Calculated properties

r2SCAN meta-GGA gives CoPN2 (Fdd2, no. 43) a net moment of 2.0 μB per formula unit.
DFT (PBE) gives BaSi3 (P63/mmc) a net moment of 0.00 μB per formula unit.
sX-LDA gives BaLuCuCoO5 (P4mm) (remark: doubtful: the run may have ended in a false, metastable or unconverged electronic or spin state; another spin order may be lower) a net moment of 4.04 μB per formula unit.
DFT-LDA gives vacancy-ordered double perovskite Cs2RuBr6 (remark: other calculations of this phase find no net moment) a net moment of 2.00 μB per formula unit.
HSE06+D3 predicts that Ti5Ge3 (P6_3/mcm, no. 193) has a net moment of 0.00 μB per formula unit.
HSE06+D3(BJ) gives CuAgBr2Cl2 (C2, no. 5) (remark: not the ground state; doubtful: the cell isn't fully relaxed) a net moment of 1.40 μB per formula unit.
r2SCAN meta-GGA gives Pb3Sc4O12 (R3) a net moment of 0.00 μB per formula unit.
r2SCAN meta-GGA predicts that Cu2ZnO4 (I4_1/amd, no. 141) has a net moment of 0.00 μB per formula unit.
r2SCAN meta-GGA predicts that L10 FeNi (P4/mmm) has a net moment of 3.47 μB per formula unit.
B3LYP predicts that rock-salt europous oxide has a net moment of 7.0 μB per formula unit.
r2SCAN meta-GGA gives Rh3Zn2Al (P-3m1, no. 164) a net moment of 0.00 μB per formula unit.
r2SCAN meta-GGA predicts that Be3ZrTe5 (P3m1, no. 156) has a net moment of 0.00 μB per formula unit.
r2SCAN meta-GGA predicts that CrB-type ScGa (remark: the magnetic order is undecided) has a net moment of 0.19 μB per formula unit.
DFT (PBE) gives Os2TiSi (Fm-3m, no. 225) a net moment of 0.00 μB per formula unit.
HSEsol predicts that Ca3CdZrTi3O12 (P2, no. 3) has a net moment of 0.00 μB per formula unit.
r2SCAN+U predicts that SrMg30MnO32 (P4/mmm, no. 123) has a net moment of 5.00 μB per formula unit.
r2SCAN meta-GGA predicts that MnRu3Co (I4mm, no. 107) (remark: not the ground state; doubtful) has a net moment of 5.53 μB per formula unit.
r2SCAN meta-GGA gives HeZr8C4 (R-3m, no. 166) a net moment of 0.00 μB per formula unit.
DFT (PBEsol) predicts that rock-salt EuTe (Fm-3m) has a net moment of 6.97 μB per formula unit.
r2SCAN+rVV10 predicts that Fr2NpS4 (I4/mmm) has a net moment of 0.00 μB per formula unit.
r2SCAN meta-GGA gives Lu5IrPb2 (Cmcm, no. 63) a net moment of 0.00 μB per formula unit.
r2SCAN meta-GGA predicts that Li3PdAl (R-3m, no. 166) has a net moment of 0.00 μB per formula unit.
r2SCAN meta-GGA predicts that MnNiPd14 (P4/mmm, no. 123) has a net moment of 9.99 μB per formula unit.
r2SCAN+rVV10 gives Ag2In2GeSe6 (Cc, no. 9) a net moment of 0.00 μB per formula unit.
r2SCAN meta-GGA gives Rh6AsP2 (I4/mmm) a net moment of 0.00 μB per formula unit.
r2SCAN meta-GGA gives YAgZnF6 (P3) a net moment of 0.00 μB per formula unit.
r2SCAN+rVV10 predicts that Ba2PdUO6 (I4/m, no. 87) has a net moment of 0.00 μB per formula unit.
BEEF-vdW predicts that NiCrSb2 (P6_3/mmc, no. 194) (remark: not the ground state) has a net moment of 3.66 μB per formula unit.
DFT (PBEsol) gives Fe3Co2Ni7 (P-4m2) (remark: another spin order may be lower) a net moment of 15.81 μB per formula unit.
r2SCAN meta-GGA gives Gd3AuO6 (P-1, no. 2) a net moment of 0.00 μB per formula unit.
r2SCAN+rVV10 gives CdZn2Cl5 (C2/m, no. 12) a net moment of 0.00 μB per formula unit.
r2SCAN meta-GGA gives Cu21OTe16 (P1, no. 1) a net moment of 0.00 μB per formula unit.